r2SCAN gives TiMnRu2 (space group P4/mmm) a Ti-3d N(EF) per eV per Ti atom of 0.29, a Mn-3d N(EF) per eV per Mn atom of 0.50 and a Ru-4d N(EF) per eV per Ru atom of 0.70.
r2SCAN predicts that Sr2GaSn (space group Amm2) has a Sr-4d N(EF) per eV per Sr atom of 0.30, a Ga-4s N(EF) per eV per Ga atom of 0.010, a Ga-4p N(EF) per eV per Ga atom of 0.49, a Sn-5s N(EF) per eV per Sn atom of 0.002 and a Sn-5p N(EF) per eV per Sn atom of 0.17.
r2SCAN predicts that Au5Sn (space group P-1) has an Au-5d N(EF) per eV per Au atom of 0.094, a Sn-5s N(EF) per eV per Sn atom of 0.14 and a Sn-5p N(EF) per eV per Sn atom of 0.47.
r2SCAN predicts that Mg5TiAu6 (space group Immm) has a Ti-3d N(EF) per eV per Ti atom of 2.01 and an Au-5d N(EF) per eV per Au atom of 0.073.
r2SCAN gives Nb2Fe3Pt (space group P6_3/mmc) a Nb-4d N(EF) per eV per Nb atom of 1.57, a Fe-3d N(EF) per eV per Fe atom of 0.79 and a Pt-5d N(EF) per eV per Pt atom of 0.51.
r2SCAN gives La2FeCoSi2 (space group P-4m2) a La-5d N(EF) per eV per La atom of 0.60, a La-4f N(EF) per eV per La atom of 0.058, a Fe-3d N(EF) per eV per Fe atom of 0.71, a Co-3d N(EF) per eV per Co atom of 0.19 and a Si-3p N(EF) per eV per Si atom of 0.15.
r2SCAN predicts that Sc3NiAl2C (space group Fd-3m) has a Sc-3d N(EF) per eV per Sc atom of 0.49, a Ni-3d N(EF) per eV per Ni atom of 0.34, an Al-3p N(EF) per eV per Al atom of 0.22 and a C-2p N(EF) per eV per C atom of 0.068.
r2SCAN predicts that W8Mo2Fe (space group C2/m) has a W-5d N(EF) per eV per W atom of 0.33, a Mo-4d N(EF) per eV per Mo atom of 0.38 and a Fe-3d N(EF) per eV per Fe atom of 0.41.
r2SCAN gives TiTa4W (space group C2/m) a Ti-3d N(EF) per eV per Ti atom of 1.36, a Ta-5d N(EF) per eV per Ta atom of 0.96 and a W-5d N(EF) per eV per W atom of 0.55.
r2SCAN predicts that HfGa2Al6 (space group C2/m) has a Hf-5d N(EF) per eV per Hf atom of 0.79, a Ga-4s N(EF) per eV per Ga atom of 0.054, a Ga-4p N(EF) per eV per Ga atom of 0.21 and an Al-3p N(EF) per eV per Al atom of 0.19.
r2SCAN+rVV10 predicts that BaSbI (space group Cmcm) has a Ba-5d N(EF) per eV per Ba atom of 0.098, a Sb-5s N(EF) per eV per Sb atom of 0.032, a Sb-5p N(EF) per eV per Sb atom of 0.24 and an I-5p N(EF) per eV per I atom of 0.002.
r2SCAN gives Y6Ru5Pd (space group Immm) an Y-4d N(EF) per eV per Y atom of 0.38, a Ru-4d N(EF) per eV per Ru atom of 0.49 and a Pd-4d N(EF) per eV per Pd atom of 0.15.
r2SCAN gives Ca6AgAu3 (space group P2_1/m) a Ca-3d N(EF) per eV per Ca atom of 0.55, an Ag-4d N(EF) per eV per Ag atom of 0.031 and an Au-5d N(EF) per eV per Au atom of 0.035.
r2SCAN gives Fe4NiGe2 (space group R-3m) a Fe-3d N(EF) per eV per Fe atom of 0.34, a Ni-3d N(EF) per eV per Ni atom of 0.27, a Ge-4s N(EF) per eV per Ge atom of 0.043 and a Ge-4p N(EF) per eV per Ge atom of 0.22.
r2SCAN gives Ag6MnSe4 (space group I-42m) an Ag-4d N(EF) per eV per Ag atom of 0.006, a Mn-3d N(EF) per eV per Mn atom of 0.014 and a Se-4p N(EF) per eV per Se atom of 0.029.
r2SCAN+U predicts that CeCu3Mn4O12 (space group Im-3) has a Ce-5d N(EF) per eV per Ce atom of 0.014, a Ce-4f N(EF) per eV per Ce atom of 0.20, a Cu-3d N(EF) per eV per Cu atom of 0.13, a Mn-3d N(EF) per eV per Mn atom of 0.47 and an O-2p N(EF) per eV per O atom of 0.11.
r2SCAN gives Nb3Ru2Ir (space group Cmmm) a Nb-4d N(EF) per eV per Nb atom of 1.25, a Ru-4d N(EF) per eV per Ru atom of 0.87 and an Ir-5d N(EF) per eV per Ir atom of 0.65.
r2SCAN gives MgPd3Sn (space group C2/c) a Pd-4d N(EF) per eV per Pd atom of 0.21, a Sn-5s N(EF) per eV per Sn atom of 0.065 and a Sn-5p N(EF) per eV per Sn atom of 0.47.
r2SCAN predicts that Ti2IrPd (space group P4/mmm) has a Ti-3d N(EF) per eV per Ti atom of 1.17, an Ir-5d N(EF) per eV per Ir atom of 0.35 and a Pd-4d N(EF) per eV per Pd atom of 0.26.
r2SCAN predicts that LaRhIr2Al4 (space group R-3m) has a La-5d N(EF) per eV per La atom of 0.74, a La-4f N(EF) per eV per La atom of 0.090, a Rh-4d N(EF) per eV per Rh atom of 0.25, an Ir-5d N(EF) per eV per Ir atom of 0.31 and an Al-3p N(EF) per eV per Al atom of 0.21.
r2SCAN+rVV10 predicts that Ag2HgGeTe4 (space group I-42m) has an Ag-4d N(EF) per eV per Ag atom of 0.009, a Hg-5d N(EF) per eV per Hg atom of 0.002, a Ge-4s N(EF) per eV per Ge atom of 0.001, a Ge-4p N(EF) per eV per Ge atom of 0.001, a Te-5s N(EF) per eV per Te atom of 0.00 and a Te-5p N(EF) per eV per Te atom of 0.025.
r2SCAN gives Y6Ni2Cu (space group Immm) an Y-4d N(EF) per eV per Y atom of 0.92, a Ni-3d N(EF) per eV per Ni atom of 0.27 and a Cu-3d N(EF) per eV per Cu atom of 0.11.
r2SCAN predicts that MgNi2RhB (space group P4/mmm) has a Ni-3d N(EF) per eV per Ni atom of 0.11, a Rh-4d N(EF) per eV per Rh atom of 0.094 and a B-2p N(EF) per eV per B atom of 0.012.
r2SCAN gives Y2MgSn9 (space group P4/mmm) an Y-4d N(EF) per eV per Y atom of 0.51, a Sn-5s N(EF) per eV per Sn atom of 0.080 and a Sn-5p N(EF) per eV per Sn atom of 0.34.
r2SCAN gives ScIrGe (space group Pnma) a Sc-3d N(EF) per eV per Sc atom of 0.33, an Ir-5d N(EF) per eV per Ir atom of 0.20, a Ge-4s N(EF) per eV per Ge atom of 0.013 and a Ge-4p N(EF) per eV per Ge atom of 0.14.
r2SCAN predicts that Hf4Ru3Pd (space group Pmmm) has a Hf-5d N(EF) per eV per Hf atom of 0.63, a Ru-4d N(EF) per eV per Ru atom of 0.37 and a Pd-4d N(EF) per eV per Pd atom of 0.63.
r2SCAN gives Fe2Pd8In (space group C2/m) a Fe-3d N(EF) per eV per Fe atom of 0.88, a Pd-4d N(EF) per eV per Pd atom of 0.31, an In-5s N(EF) per eV per In atom of 0.078 and an In-5p N(EF) per eV per In atom of 0.36.
r2SCAN predicts that CeBiPuO2 (space group I4mm) has an O-2p N(EF) per eV per O atom of 0.038.
r2SCAN+rVV10 predicts that NbPd3Se4 (space group P-43m) has a Pd-4d N(EF) per eV per Pd atom of 1.31, a Nb-4d N(EF) per eV per Nb atom of 0.82 and a Se-4p N(EF) per eV per Se atom of 1.14.
r2SCAN gives RhPd2Ga3 (space group P4/mmm) a Rh-4d N(EF) per eV per Rh atom of 0.38, a Pd-4d N(EF) per eV per Pd atom of 0.24, a Ga-4s N(EF) per eV per Ga atom of 0.14 and a Ga-4p N(EF) per eV per Ga atom of 0.22.
r2SCAN gives Ag2Zn3 (space group R-3m) an Ag-4d N(EF) per eV per Ag atom of 0.031 and a Zn-3d N(EF) per eV per Zn atom of 0.006.
r2SCAN predicts that CeRu2Al10 (space group Cmcm) has a Ce-5d N(EF) per eV per Ce atom of 0.31, a Ce-4f N(EF) per eV per Ce atom of 1.07, a Ru-4d N(EF) per eV per Ru atom of 0.24 and an Al-3p N(EF) per eV per Al atom of 0.11.